According to r²SCAN, Au6 Ca1 Mg1 [Pmm2] has a lightness in the CIE L*a*b* color space of 89, a CIE a* of -2, a CIELAB yellow-blue coordinate b* of 14 and a C* (CIELAB color) of 14. According to r2SCAN+rVV10, C12H20O4 [P2_1] has a bulk elastic modulus of 12 GPa. According to r²SCAN, Y3CoCu [C2/m] has a stiffness matrix element C46 of -8.6 GPa. According to HSE, barium at the hafnium position neighboring zirconium at the hafnium position in monoclinic HfO2 [P2_1/c] (remark: the host may rearrange around Ba_Hf–Zr_Hf(+1); a lower state of Ba_Hf–Zr_Hf(+1) may be missing; the host may rearrange around Ba_Hf–Zr_Hf(0)) has a (0/+) defect level above the top of the valence band of 0.65 eV and a (0/+) defect level below the bottom of the conduction band of 5.03 eV.